First-principles data

Crystal; Space group; Theory; Result
CIN; No. 160; r2SCAN+D4; unit cell volume (hexagonal axes, 9 atoms) 230.5 Å³
Rb5NaSOTe; No. 99; DFT-LDA; "volume of the unit cell (9 atoms) 347.8 Å³; volume per atom 38.65 Å³"
Ba3Be2As4; No. 12; GGA-PBEsol; unit cell volume (Z = 2) 458.0 Å³
Nb3HfV2GeSi2; No. 38; SevenNet-l3i5 (machine-learned potential); "unit cell volume 289.6 Å³; number of formula units Z 2"
sodium hexafluorophosphate; No. 225; r2SCAN+rVV10; "conventional cell volume 456.6 Å³; number of atoms in the cell 32"
Sc2InN3; No. 12; SevenNet-0 (machine-learned potential); "cell volume (Z = 4) 286.8 Å³; volume per atom 11.95 Å³"
η-Cu2In; No. 194; GGA-PBEsol; "cell volume V 88.06 Å³; number of formula units Z 2"
Nb2VC2; No. 12; PET-MAD-S 1.6 (machine-learned potential); "cell volume V 244.1 Å³; number of atoms in the cell 20"
NbPd2; No. 71; r²SCAN; "volume of the conventional unit cell 93.45 Å³; number of formula units Z 2"
RbScTiO4; No. 148; r2SCAN+rVV10; "unit cell volume (hexagonal axes, Z = 6) 721.1 Å³; volume per atom 17.17 Å³"
L21 Mn2TiSi; -; GGA-PBE; "volume of the unit cell (Z = 4) 193.0 Å³; volume per atom 12.06 Å³"
NbMoSe4; No. 187; DFT-LDA; "unit cell volume 121.9 Å³; number of atoms in the cell 6; volume per atom 20.31 Å³"
La4Zr3O12; No. 148; MACE-MPA-0 (machine-learned potential); "unit cell volume (hexagonal axes) 804.1 Å³; number of atoms in the cell 57"
BaCaPBr; R-3m; SevenNet-0 (machine-learned potential); "conventional cell volume (hexagonal axes) 822.9 Å³; number of atoms in the cell 24"
RbMgAs; No. 129; DFT-LDA; "cell volume 160.6 Å³; number of atoms in the cell 6"
Y6Ni3PtAg6; No. 174; r²SCAN; "unit cell volume (Z = 1) 331.3 Å³; volume per atom 20.70 Å³"